DFT results

r²SCAN predicts that monoclinic scandium cobalt carbide (Sc2Co17C2) (space group C2/m) has a unit cell volume (42 atoms) of 483.0 Å³.
GGA-PBE predicts that orthorhombic In3PAs2 (space group Imm2) has a unit cell volume of 342.4 Å³, a number of atoms in the cell of 12 and a volume per atom of 28.53 Å³.
r²SCAN predicts that K2AuBi (space group Cmcm) has a unit-cell volume of 567.0 Å³ and a number of atoms in the cell of 16.
PBE+U predicts that tetragonal barium chromium oxide (Ba4Cr3O10) (space group I4/mmm) has a unit cell volume of 468.5 Å³, a number of formula units Z of 2 and a volume per atom of 13.78 Å³.
GGA-PBEsol predicts that trigonal intermetallic CuAuAgSn2 (space group P3m1) has a volume of the conventional unit cell (5 atoms) of 99.40 Å³.
GGA-PBEsol predicts that trigonal sodium iridium telluride (NaIrTe2) (space group P-3m1) has a volume of the unit cell (Z = 1) of 99.36 Å³ and a volume per atom of 24.84 Å³.
HSE gives cubic cesium rubidium sulfide (CsRbS) (space group F-43m) a unit cell volume (Z = 4) of 510.6 Å³.
r²SCAN gives tetragonal nickel osmium phosphide (NiOs5P) (space group P4/mmm) a cell volume V of 96.39 Å³, a number of formula units Z of 1 and a volume per atom of 13.77 Å³.
r²SCAN gives trigonal intermetallic Cu8Al (space group P-31m) a conventional cell volume (18 atoms) of 212.2 Å³.
r2SCAN+rVV10 predicts that rhombohedral RbTl3Cl2F2 (space group R-3m) has a unit cell volume (hexagonal axes) of 625.2 Å³ and a number of formula units Z of 3.
r²SCAN predicts that orthorhombic intermetallic YTcRu (space group Ima2) has a conventional cell volume (Z = 4) of 217.1 Å³.
HSE predicts that cubic intermetallic Ti3Pt (space group Pm-3n) has a cell volume V of 125.8 Å³ and a number of atoms in the cell of 8.
GGA-PBE predicts that tetragonal intermetallic LaFe4Al8 (space group I4/mmm) has a conventional cell volume (Z = 2) of 394.2 Å³.
rev-vdW-DF2 gives orthorhombic intermetallic TaNbMo8 (space group Cmmm) a unit cell volume of 320.5 Å³ and a number of formula units Z of 2.
r²SCAN predicts that Rb2KCl3 (space group P-3m1) has a unit cell volume of 206.3 Å³, a number of atoms in the cell of 6 and a volume per atom of 34.38 Å³.
LDA gives tetragonal KGaSiS4 (space group I-4) a unit cell volume (14 atoms) of 324.9 Å³ and a volume per atom of 23.21 Å³.
r²SCAN gives cubic intermetallic ThBi (space group Fm-3m) a cell volume V of 273.6 Å³ and a number of atoms in the cell of 8.
PET-OMAD-S (machine-learned potential) predicts that CaCu2Se2 (space group P-3m1) has a volume of the conventional unit cell of 94.22 Å³, a number of atoms in the cell of 5 and a volume per atom of 18.84 Å³.
SevenNet-l3i5 (machine-learned potential) predicts that rhombohedral intermetallic Au5Pd (space group R32) has a unit cell volume (hexagonal axes, 18 atoms) of 317.9 Å³.
rev-vdW-DF2 gives GeF2 (space group Pnma) a volume of the conventional unit cell of 191.4 Å³, a number of formula units Z of 4 and a volume per atom of 15.95 Å³.
r²SCAN gives tetragonal zirconium hydride (Zr4H5) (space group P-42m) a cell volume V (9 atoms) of 106.7 Å³.
GGA-PBEsol predicts that orthorhombic francium zirconium oxide (Fr2ZrO3) (space group Cmce) has a cell volume V of 1213 Å³, a number of atoms in the cell of 48 and a volume per atom of 25.27 Å³.
LDA predicts that orthorhombic barium yttrium gallium telluride (Ba2YGaTe5) (space group Cmc21) has a volume of the unit cell of 1187 Å³, a number of atoms in the cell of 36 and a volume per atom of 32.98 Å³.
MACE-MPA-0 (machine-learned potential) predicts that tetragonal CaBGeP (space group P4/nmm) has a volume of the unit cell (8 atoms) of 148.6 Å³.
r²SCAN gives SrW5Si3 (space group P4/nmm) a unit cell volume (Z = 2) of 305.3 Å³ and a volume per atom of 16.96 Å³.
r²SCAN predicts that Li5US5 (space group C2/m) has a unit cell volume (Z = 2) of 440.9 Å³.
AM05 gives hexagonal niobium telluride (NbTe) (space group P63/mmc) a unit cell volume of 92.43 Å³, a number of formula units Z of 2 and a volume per atom of 23.11 Å³.
r²SCAN gives Ti5Si3 (space group P63/mcm) a unit cell volume of 245.4 Å³ and a number of formula units Z of 2.
GGA-PBEsol gives tetragonal Pt3Ni3GeSi2 (space group I-4m2) a unit cell volume (Z = 2) of 255.5 Å³.
SevenNet-l3i5 (machine-learned potential) gives SrFePb2S6 (space group I-42m) a cell volume V (Z = 2) of 530.9 Å³.
GGA-PBEsol gives cubic calcium germanide (Ca2Ge) (space group Fm-3m) a cell volume V of 360.0 Å³ and a number of formula units Z of 4.
optB88-vdW gives monoclinic zirconium tin bromide (ZrSnBr8) (space group P2) a unit cell volume of 325.1 Å³ and a number of formula units Z of 1.